C12H12N6O2 (#14) was studied in r2SCAN+rVV10, where its energy above hull (E_hull) equals 353 meV atom⁻¹, its cohesive energy (E_coh) equals 4.84 eV/atom and its density equals 1.55 g/cm^3.

Within DFT (r2SCAN), Mg2CoRuSb2 (#72) is found to have an elastic constant C11 of 174 GPa, an elastic constant C12 of 52.1 GPa, an elastic constant C13 of 47.2 GPa, an elastic constant C22 of 160 GPa, an elastic constant C23 of 48.5 GPa and an elastic constant C33 of 169 GPa.

Within r2SCAN + spin-orbit coupling, C13H16O5 (#5) is found to have a SOC-induced valence-band spin splitting of 0.00 meV and an energy separation of the spin-split conduction bands of 0.00 meV.

Cd2Hg2ZnS5 (#160) was studied in DFT (PBEsol) (remark: without LO-TO splitting), where its highest optical phonon frequency at Γ equals 318 cm-1.

Ba2LaTe3 (P-3m1) was studied in r2SCAN+rVV10, where its visible light transmission (VLT) through a 10 nm film equals 90 %, its bandwidth of hyperbolic dispersion equals 0.19 eV and its absorptive part ε_2 of the interband dielectric function averaged from 800 to 2500 nm equals 6.3.

Within r2SCAN+rVV10, K3H2Br (#164) is found to have an E(VB) − E(VB−1) of 0.00 eV.

Y3Sn (P42/n) was studied in DFT (r2SCAN), where its shear modulus of elasticity equals 30 GPa and its Young's modulus E equals 77 GPa.

Within DFT (PBEsol), NaCaLuH6 (P-6) (-1.5% biaxial strain in the (0001) plane) is found to have a ΔE vs. the undeformed cell of 1.732 meV atom⁻¹ and a mean in-plane stress (negative in compression) of -1.796 GPa.

Ag2InGaTe4 (#121) was studied in DFT (PBEsol), where its lowest zone-centre optic mode frequency (negative when imaginary) equals 33.26 cm-1.

Within r2SCAN+U, NaCo(CO3)(PO4) (#4) is found to have an energy above hull (E_hull) of 89 meV atom⁻¹ and a density of 2.87 g/cm^3.

When O (solid) at ambient pressure is measured, the density is 1.568 g/cm³ (0 K). Within HSE06+D3, oxygen (#136) (at 4 gigapascals) is found to have a unit cell dimension a of 4.120 Å, a unit-cell edge length c of 3.205 Å, a density of 1.954 g/cm^3, an average nearest-neighbor distance ⟨d_NN⟩ of 1.206 Å, a distance from oxygen to the closest atom in its first coordination shell of 1.206 Å and a distance from oxygen to the furthest atom in its first coordination sphere of 1.206 Å.

Within r2SCAN+rVV10, ordered In0.875Al0.125As (#216) is found to have a B/G of 2.06, a v_l of 4.34 km s⁻¹, a shear wave velocity of 2.35 km s⁻¹, a v_m of 2.63 km s⁻¹, a θ_D of 260 K and a minimum lattice contribution to the thermal conductivity of 0.55 W/m-K.

Within hybrid DFT (HSE06), InGa2As3 (Cc) is found to have a theoretical energy band gap of 1.00 eV.

Within DFT (r2SCAN), ZrO2 (P4/n) is found to have a net magnetization of 0.00 Bohr magnetons per atom.

The complex formed by F replacing O and an interstitial H atom (F_O–H_i) in ferroelectric orthorhombic hafnium oxide was studied in hybrid DFT (HSE06) (remark: shallow levels aren't counted), where its max. stable charge state equals 2 e and its minimum stable defect charge q equals -2 e.

Li replacing Mg (Li_Mg) in CaMg(AsO4)F (#15) was studied in hybrid DFT (HSE06) (remark: further charges may be stable), where its (-1/0) level relative to the valence band maximum equals 0.91 eV and its (-1/0) level's depth below the conduction band minimum equals 5.40 eV.

Within r2SCAN+rVV10, a cubic CdTe(100)/tetragonal ZnGeP2(110) junction, coincidence cell 2 is found to have a work of separation (WoS) of 0.676 J m⁻², a shortest interfacial contact distance of 2.47 Å and an interface dipole of 0.213 eV.

La4PdAu3 (#25) was studied in DFT (r2SCAN), where its reflectance at 450 nm equals 40 %, its reflectance at 550 nm equals 53 %, its reflectance at 633 nm equals 59 % and its reflectance at 650 nm equals 60 %.

Within r2SCAN+rVV10, TiMo2Se4S2 (#156) is found to have an atomic volume of 20.7 Å³/atom.

BiCuPtS3 (P212121) was studied in DFT (r2SCAN), where its electron effective mass for density of states calculations equals 0.83 m_0, its effective density of states in the conduction band at 300 K equals 1.9e+19 cm^-3, its energy separation to the next conduction band equals 0.00 eV, its m_h* equals 1.1 m_0, its valence band DOS mass equals 1.5 m_0 and its effective DOS N_v (T = 300 K) equals 4.6e+19 cm^-3.

Within DFT (LDA), the (100) BaCu2HfSe4 surface (#23) (thickness t = 12.6 Å) is found to have a surface electron affinity χ of 4.34 eV.

CoRh2GeO6 (#146) was studied in hybrid DFT (HSE06), where its theoretical minimum direct band gap equals 3.09 eV.

C3H5P3O8 (Cmc21) was studied in G0W0+BSE, where its lowest direct exciton binding energy equals 3.195 eV, its lowest optically allowed excitonic transition energy equals 6.491 eV and its index of refraction n at a wavelength of 589 nm accounting for electron-hole attraction equals 1.640.

Within DFT (r2SCAN), L12 PdPt3 is found to have a μ_Pd of 0.37 μB and a μ_Pt of 0.29 μB.